{"compound": "orthorhombic SnMg3Se4", "space_group": "Cmmm", "method": "PBEsol", "ΔH_f [eV per atom]": -1.01}
{"compound": "tetragonal Ag8Cu4Ca", "space_group": "I4/mmm", "method": "r²SCAN", "C11 [GPa]": 163, "C12 [GPa]": 65.6, "C13 [GPa]": 75.7, "C33 [GPa]": 151, "C44 [GPa]": 24.3, "C66 [GPa]": 26.5}
{"compound": "TaVO5", "space_group": "Pnma", "system": "electrons", "method": "r²SCAN + spin-orbit coupling", "thermopower S with 1e+18 carriers/cm³ at 300 K [μV K⁻¹]": -464, "thermopower S with 1e+19 carriers/cm³ at 300 K [μV K⁻¹]": -270, "thermopower S with 1e+20 carriers/cm³ at 300 K [μV K⁻¹]": -115, "thermopower S with 1e+21 carriers/cm³ at 300 K [μV K⁻¹]": -28}
{"compound": "Nb3Mn", "space_group": "Fm-3m", "method": "r²SCAN", "volume-specific absorption cross-section σ_abs/V of a small sphere in H₂O (400–700 nm) [μm²/μm³]": 12, "volume-specific absorption cross-section σ_abs/V of a small sphere in H₂O (700–1350 nm) [μm²/μm³]": 2.9}
{"compound": "C2H6N8O3Pb", "space_group": "P21/c", "method": "r²SCAN+rVV10 shifted to the HSE06 gap", "n_∞": 1.78, "electronic dielectric constant": 3.18, "optical constant n at 589 nm": 1.82, "Δn (long-wavelength limit)": 0.326, "birefringence at 589 nm": 0.352, "V_d": 33}
{"compound": "Pnnm platinum digermanide (101) on F-43m indium arsenide (110)", "method": "r²SCAN+rVV10", "smallest cross-interface atomic separation [Å]": 2.47}
{"compound": "CdPb3SSeTe2", "space_group": "Cm", "method": "rev-vdW-DF2", "remark": "doubtful", "electron band mass [m0]": 0.25}
{"compound": "tetragonal GaAuPd4P", "space_group": "P4/mmm", "method": "r²SCAN", "bulk modulus K [GPa]": 170}